| compound | symmetry | system | functional | remark | result |
|---|---|---|---|---|---|
| TlBS2 | R-3m | - | HSE06 | - | calculated smallest valence-to-conduction band separation at the same k-point 2.63 eV |
| VPt₂SSe₅ | No. 8 | free-standing 2D crystal, number of layers: 1 | rVV10 | doubtful | CBM depth below vacuum 5.02 eV |
| HfMoS₃Te | No. 156 | under 4 GPa pressure | rVV10 | - | atomic volume 20.4 Å³ per atom |
| MoF₅ | No. 12 | - | r2SCAN | - | magnetic moment per atom 0.00 μB/atom |
| Y₃Ru₂Zn₄ | No. 12 | - | r2SCAN | - | elastic constant C44 22.6 GPa; elastic constant C55 28.2 GPa; elastic constant C66 47.0 GPa; elastic constant C15 -5.1 GPa; elastic constant C25 -8.9 GPa; elastic constant C35 -19.5 GPa |
| Bi3GaS3Te2Se | Pm | - | r2SCAN+rVV10 | doubtful | direction-averaged hole mass m_h (harmonic mean) 0.717 m_e |
| K₃Y₂ScO₆ | No. 12 | - | r2SCAN | - | shortest Sc–O distance 2.18 angstrom; shortest Y–O distance 2.29 angstrom; shortest K–O distance 2.72 angstrom |
| GdSi | Pnma | - | r2SCAN | - | logarithmic volume derivative of the magnetic moment 0.04; hydrostatic bulk modulus 88.7 GPa |
| β-KrF2 | P42/mnm | at 4 GPa | r2SCAN+D3(BJ) | - | atomic volume 16.9 Å³ per atom |
| YCuGe | No. 186 | fixed YAuGe cell | BEEF-vdW | - | calculated band gap 0.00 eV |
| BaCoO2 | P3121 | - | r2SCAN+U+rVV10 | - | largest atom-resolved magnetic moment 2.37 μ_B; magnetization 0.00 T; magnetic energy difference ΔE = E_other − E_FM (lowest-energy other order) -76 meV per magnetic atom |
| ZrHfAg | No. 129 | - | PBEsol | - | bulk resistivity at room temperature 41.2 μΩ cm |
| LaIr₂Sn₄ | No. 62 | - | r2SCAN | - | shortest Ir–Sn distance 2.71 angstrom; shortest La–Sn distance 3.20 angstrom |
| Y₈GeTe₄S₃ | No. 166 | - | r2SCAN+rVV10 | - | elastic constant C11 138 GPa; elastic constant C12 37.4 GPa; elastic constant C13 54.4 GPa; elastic constant C33 128 GPa; elastic constant C44 62.9 GPa; elastic constant C14 -23.9 GPa |
| bixbyite Y₂O₃ | - | Ge_Y-F_O | HSE06 | - | magnetic moment (q = +2) 0 μ_B; magnetic moment (q = 0) 0 μ_B; magnetic moment (q = -1) 1 μ_B; magnetic moment (q = -2) 0 μ_B |
| ML WSe₂/Ga(010) | - | - | r2SCAN+rVV10 | - | unrelaxed work of separation W_sep 0.418 J m⁻²; height of the monolayer above the substrate surface 2.997 angstrom; WF of the contact 4.723 eV |
| CaY₂O₄ | No. 227 | - | r2SCAN | - | average static dielectric constant 12.8; average polar optical phonon energy ħω_po 70 meV; mean phonon frequency 38 meV |
| CaCoRhB₂ | No. 119 | - | r2SCAN | - | worst-axis ρ_0λ 70.4 ×10⁻¹⁶ Ω m² |
| Ba₃Al(BO₃)₃ | No. 148 | - | r2SCAN | - | in-plane (ab) hole effective mass 5.5 m_e; hole effective mass along the c axis 7.3 m_e |
| Y₃V₂N₆ | No. 139 | - | r2SCAN | - | ε″ (interband, 0.5 eV) 2.7; ε″ (interband, 0.75 eV) 4.5; ε″ (interband, 1 eV) 4.1; ε″ (interband, 1.25 eV) 3.1; ε″ (interband, 1.5 eV) 2.5; ε″ (interband, 2 eV) 8.1 |
| Tl₃TeI | No. 12 | - | r2SCAN+rVV10 | - | direction-averaged hole mass m_h (harmonic mean) 0.405 m_e |
| HfSe2S | P21/m | (100) surface, ending in Se over S, from the bulk band edges | HSE06 | - | CBM depth below vacuum 4.56 eV |
| Cs₂CdZnSb₂ | No. 72 | - | r2SCAN+rVV10 | - | real dielectric function ε_1(633 nm) 14; Im(ε) at 633 nm 4.4 |
| Ca₁₆Zr₆TiSn₉N₃₂ | No. 12 | carriers: electrons | HSE06 | - | minimum vertical separation between the two lowest conduction bands near the CBM (HSE06, up to 5 eV) 0.00 eV |